Calculated properties

compound	space group	case	method	S donor level below the conduction band minimum (HSE06) [eV]	defect acceptor ionization energy EA − EV calculated with HSE06 [eV]	HSE06-calculated depth ΔE of the deepest defect level from the closer of Ec and Ev [eV]
MgZnAl2As2Te2	Pmc21	S on As's site	the study of a defect in HSE06 (with r2SCAN's lattice and size correction)	0.27	1.96	0.27